Computed values

* tetragonal BaAuIn5 in P4/mmm: r²SCAN mean Bader charge (Ba) 1.05 e, mean Bader charge (Au) -1.10 e, mean Bader charge (In) 0.01 e
* monoclinic Y4SiSeS2 in P2/m: r²SCAN unscreened plasma energy of free electrons 4.35 eV, least unscreened plasma energy over polarisations 3.91 eV, lowest plasmon 17.18 eV, sunlight absorbed by an opaque piece 55 %, daylight through a 10 nm film 54 %, width of hyperbolic range 0.00 eV
* orthorhombic BaLaIn6 in Pmm2: r²SCAN colour CIELAB (L*) 83, colour CIELAB (a*) -1, colour CIELAB (b*) 1, colour CIELAB (C*) 2
* BaMnCO3F2 in P63/m, spins ferromagnetic: PBEsol net moment 0.6 μB per atom
* antifluorite lithium telluride: r2SCAN+D4 energy of formation -1.2 eV per atom [measured: formation enthalpy -85 kcal/mol (298 K)]
* tetragonal ScSn3Bi5 in P4/nmm: r2SCAN+rVV10 volume 30 Å³ per atom
* tetragonal CaYAg2 in P4/mmm: r²SCAN calculated band gap 0.0 eV
* monoclinic V3RhC in C2/m: r²SCAN energy of formation -0.4 eV per atom
* orthorhombic ZrSn3F10 in Cmcm, 119Sn Mössbauer spectrum: r²SCAN mean isomer shift against CaSnO3 or SnO2 4.23 mm/s
* rhombohedral Hf2TaCo9 in R-3m, (0001) in-plane biaxial strain of +2.25%: PBEsol volume 12 Å³ per atom
* orthorhombic Pb3O2I2 in Pnma: r2SCAN+rVV10 electrons per atom (filled shells, Pb 6s) 1.8, band centre from the valence band top (filled shells, Pb 6s) -6.23 eV, electrons per atom (filled shells, Pb 6p) 1.2, band centre from the valence band top (filled shells, Pb 6p) -2.70 eV, electrons per atom (filled shells, O 2p) 4.9, band centre from the valence band top (filled shells, O 2p) -2.52 eV
* hexagonal Ir2Si3 in P63/mmc: r²SCAN states at the Fermi level per eV per atom of its element (Ir 5d) 0.27, states at the Fermi level per eV per atom of its element (Si 3p) 0.24
* CuInMo2O8 in C2/c: HSE06 with spin–orbit coupling undoped Seebeck coefficient (best conducting, 600 K) -84 μV/K, undoped Seebeck coefficient (best conducting, 900 K) -114 μV/K, undoped Seebeck coefficient (second, 600 K) -896 μV/K, undoped Seebeck coefficient (second, 900 K) -632 μV/K, undoped Seebeck coefficient (third, 600 K) -17 μV/K, undoped Seebeck coefficient (third, 900 K) -42 μV/K
* tetragonal BaZrN2 in P4/nmm: TASK calculated excess of the least direct gap over the band gap in TASK 0.00 eV
* YPd6Cu5 in Cmmm: r²SCAN interband ε2 (3 eV) 14, interband ε2 (5 eV) 6.4
* monoclinic Ba5SrO6 in C2/m: r²SCAN volume 21 Å³ per atom